delafossite AgInO$_{2}$ (space group R$\bar{3}$m), Hf at the In position (Hf$_{In}$), 1 of 7 replaced by DFT-LDA (remark: doubtful: it includes the strain energy of another functional's geometry) => substitution energy E$_{sub}$ -4.91 eV
Sc$_{6}$IrSb$_{2}$ (space group P31m), neutral Sb vacancy defect (v$_{Sb}$), pure-element reservoirs, 27-atom supercell by r2SCAN+SOC (remark: doubtful: it includes the strain energy of another functional's geometry) => formation energy E$_{f}$ 3.88 eV
Fe$_{2}$Te (space group P$\bar{3}$m1) by r2SCAN+rVV10 (remark: metallic, and in good metals electrons carry most of the heat) => B/G 1.79, longitudinal sound velocity v$_{L}$ 3.23 km s⁻¹, shear sound velocity 1.83 km s⁻¹, Debye-averaged speed of sound 2.03 km s⁻¹, θ$_{Debye}$ 227 K, amorphous limit of the lattice thermal conductivity 0.54 W/mK
KVBr$_{6}$ (space group F$\bar{4}$3m) by GW (G0W0 from r2SCAN) => calculated minimum vertical band gap 1.891 eV, median energy of optical transitions 3.567 eV
EuCd$_{2}$Sb$_{2}$ (space group P$\bar{3}$m1) by r2SCAN+rVV10 => Eu 5d orbital occupancy per atom 1.6, Eu 4f orbital occupancy per atom 6.9, normalized first moment of the occupied Eu 4f projected density of states about E$_{F}$ -0.43 eV, Cd 4d orbital occupancy per atom 10, normalized first moment of the occupied Cd 4d projected density of states about E$_{F}$ -9.76 eV, Sb 5s orbital occupancy per atom 1.6
Cu3Au-type MnPt$_{3}$ by r2SCAN meta-GGA => ε$_{2}$^inter(3 eV) 22, ε$_{2}$^inter(5 eV) 5.3
HfZrO$_{4}$ (space group Pc), complex of the H interstitial and F at the O position (H$_{i}$–F$_{O}$), ordered arrangement of the alloy atoms by HSE06 hybrid DFT => association energy (F$_{O}^{1+}$ + H$_{i}^{1+}$ ⇌ (F$_{O}$-H$_{i}$)$^{2+}$, positive = bound) -0.09 eV, association energy (F$_{O}^{1+}$ + H$_{i}^{1-}$ ⇌ (F$_{O}$-H$_{i}$)$^{0}$, positive = bound) 0.31 eV, association energy (F$_{O}^{1-}$ + H$_{i}^{1-}$ ⇌ (F$_{O}$-H$_{i}$)$^{2-}$, positive = bound) 0.77 eV
Al$_{3}$GaO$_{4}$ (space group P1) by DFT (PBEsol) => mean high-frequency relative permittivity 4.277, orientationally averaged refractive index in the long-wavelength limit 2.068
AcLaTl$_{2}$Te$_{3}$Se (space group C2/m), +1% equibiaxial strain in (001) by PET-OMat-S (machine-learned potential) => mean atomic volume 39.0 Å³/atom
BeHgTe₂ (space group Pna2₁, orthorhombic) by r2SCAN and r2SCAN+rVV10 => max. polar LO freq. 465 1/cm
SrCaAuSb (space group F$\bar{4}$3m), ε = +1.5% along [100], all other strain components zero by HSE06 hybrid DFT => lowest zone-centre optic mode frequency (negative when imaginary) 41.48 1/cm
Rb$_{2}$AlH$_{5}$ (space group P4/mmm) by r2SCAN meta-GGA => modulus of the aluminum nuclear quadrupole coupling e²Qq/h 13.0 MHz, maximum aluminum nuclear quadrupole resonance (NQR) frequency 3.91 MHz
LiTiO$_{2}$F (space group C2/m) by r2SCAN+rVV10 => density ρ 3.35 g/cc, energy above the convex hull of competing phases 57 meV/atom, cohesive energy per atom 5.88 eV per atom
SrPd(PO$_{4}$)$_{2}$ (space group C2/c) by r2SCAN meta-GGA (remark: without LO-TO splitting) => highest phonon wavenumber at q = 0 (without LO–TO splitting) 1186 1/cm
MgMnSnCl$_{6}$ (space group P$\bar{3}$1c) by r2SCAN+U+rVV10 => E_above_hull 26 meV/atom, density ρ 3.09 g/cc, DFT+SOC formation energy -1.615 eV per atom
Zn$_{2}$AlO$_{2}$N (space group Cmc2$_{1}$), 300 K by r2SCAN meta-GGA => lattice contribution to the thermal conductivity along a within one grain of size 100 nm 8.5 W/mK, grain-interior phonon thermal conductivity parallel to b at 100 nm grain size 9.8 W/mK, lattice thermal conductivity along the c axis within a single 100 nm grain 10 W/mK
Al$_{2}$SbAs (space group P$\bar{4}$m2) by r2SCAN meta-GGA => powder SHG coefficient 33.6 pm/V, maximum second-order NLO coefficient d for co-polarized fundamental and SH waves 45.9 pm/V, nonlinear optical Miller delta δ$_{M}$ 0.058 pm/V
Hf$_{5}$ZrC$_{6}$ (space group P$\bar{3}$m1) by rMS-RPBEl => average DOS within approximately ±0.4 eV of the Fermi level 0.142 states/eV per atom
ZrRhP (space group Pnma) by r2SCAN meta-GGA => ε$_{2}$^inter(3 eV) 18, ε$_{2}$^inter(5 eV) 9.8
ScRu$_{2}$Ga$_{2}$ (space group P4/mbm) by r2SCAN meta-GGA => optical dielectric constant (real part, 633 nm) -1.3, ε$_{2}$ at 633 nm 25
Sc6Cu2Zn (space group Immm) by r2SCAN meta-GGA => total magnetic moment per atom 0.00 μ_B/atom
Zr6CuAu (space group Pm-3), 197Au Mössbauer spectrum by r2SCAN meta-GGA => gold quadrupole splitting Δ 0.00 mm/s
Ca$_{3}$IrO$_{6}$ (space group R$\bar{3}$) by HSE06 hybrid DFT => calculated lowest direct bandgap 2.25 eV, calculated electronic band gap E$_{g}$ with SOC included 2.06 eV
BaSiS$_{3}$ (space group C2/c) by r2SCAN and r2SCAN+rVV10 => clamped-ion dielectric permittivity ε(∞) 4.01, vibrational part of the static dielectric constant 3.96, refractive index 2.00, double refraction 0.105, electronic zero-frequency reflectivity R(0) 0.111, α$_{el}$ 17.4 Å³ per formula unit
ScPSe2S2 (space group P-1) by HSE06 hybrid DFT => calculated lowest direct bandgap 2.32 eV, calculated electronic band gap E$_{g}$ with SOC included 2.23 eV
ZrCuSiAs-type LaZnAsO by TASK => median energy of optical transitions 5.206 eV
Ti$_{3}$CP (space group Cmcm) by r2SCAN meta-GGA => compression modulus 185 GPa
Ge7Sb (space group R3m) by PET-OMat-S (machine-learned potential) => heat of formation 0.28 eV per atom
Sr$_{3}$MgGe$_{2}$ (space group Ibam) by r2SCAN meta-GGA => stiffness coefficient c$_{44}$ 18.5 GPa, stiffness coefficient c$_{55}$ 29.2 GPa, stiffness coefficient c$_{66}$ 29.5 GPa
ScZr$_{6}$Co$_{2}$ (space group Immm) by r2SCAN meta-GGA => heat of formation -0.03 eV per atom
Sr$_{3}$MoO$_{6}$ (space group P2$_{1}$/c) by r2SCAN meta-GGA => b-axis electron effective mass 0.95 m0, electron effective mass in a direction tilted 10 degrees from the a axis 1.1 m0, electron effective mass at 10° from the normal to the ab plane 2.1 m0
TaRuAs (space group F$\bar{4}$3m) by r2SCAN meta-GGA => hole Fröhlich coupling constant 0.325, polaron binding energy E$_{p}$ (holes) 12 meV, m$_{pol}$ (holes) 0.68 m0, effective longitudinal optical phonon frequency 37 meV